Within r2SCAN meta-GGA, MgAg3Y2Se6 [C2/m] is found to have an energy above hull of 85 meV/atom, a cohesive energy of 3.95 eV/atom, a states at Fermi level of 0.33 per eV per atom, an unenhanced Sommerfeld coefficient of 9.4 mJ/(mol K²) and a density of 5.84 g/cm³.
Co4As3P [Pm] was studied in r2SCAN meta-GGA, where its energy above hull equals 69 meV/atom, its cohesive energy equals 4.12 eV/atom, its states at Fermi level equals 0.33 per eV per atom, its unenhanced Sommerfeld coefficient equals 6.24 mJ/(mol K²) and its density equals 8.01 g/cm³.
Sr5YIn6 [Immm] was studied in r2SCAN meta-GGA, where its energy above hull equals 22 meV/atom, its cohesive energy equals 2.84 eV/atom, its states at Fermi level equals 0.46 per eV per atom, its unenhanced Sommerfeld coefficient equals 13.2 mJ/(mol K²) and its density equals 5.26 g/cm³.
BaAlSi [P-6m2] was studied in r2SCAN meta-GGA, where its energy above hull equals 0.0 meV/atom, its cohesive energy equals 3.90 eV/atom, its states at Fermi level equals 0.46 per eV per atom, its unenhanced Sommerfeld coefficient equals 3.24 mJ/(mol K²) and its density equals 3.82 g/cm³.
Within r2SCAN meta-GGA, EuRb2F4 [I4/mmm] is found to have an energy above hull of 70 meV/atom, a cohesive energy of 4.35 eV/atom, a states at Fermi level of 0.42 per eV per atom, an unenhanced Sommerfeld coefficient of 6.93 mJ/(mol K²) and a density of 4.19 g/cm³.
Zr3CTe [Cmcm] was studied in r2SCAN meta-GGA, where its energy above hull equals 0.0 meV/atom, its cohesive energy equals 6.29 eV/atom, its states at Fermi level equals 0.29 per eV per atom, its unenhanced Sommerfeld coefficient equals 3.40 mJ/(mol K²), its density equals 7.28 g/cm³ and its formation energy with spin-orbit coupling equals -0.896 eV/atom.
Within r2SCAN+U+rVV10, Mn2MgCsCl8 [P-3] is found to have an energy above hull of 110 meV/atom, a states at Fermi level of 0.78 per eV per atom, an unenhanced Sommerfeld coefficient of 22.0 mJ/(mol K²) and a density of 2.92 g/cm³.
NiTe (nickel monotelluride) [P4/nmm] was studied in r2SCAN+rVV10, where its energy above hull equals 38 meV/atom, its cohesive energy equals 3.88 eV/atom, its states at Fermi level equals 0.57 per eV per atom, its unenhanced Sommerfeld coefficient equals 2.68 mJ/(mol K²), its density equals 7.45 g/cm³ and its formation energy with spin-orbit coupling equals -0.165 eV/atom. In experiments on NiTe (NiAs type, P63/mmc), the density is 8.5 g/cm³ (X-ray density, X-ray powder diffraction). In experiments on NiTe (P63/mmc), the cohesive energy is 660 kJ/mol (heats of formation). In experiments on NiTe (hexagonal, P63/mmc), the formation enthalpy is -35.6 kJ/mol, or -0.184 eV/atom (298 K).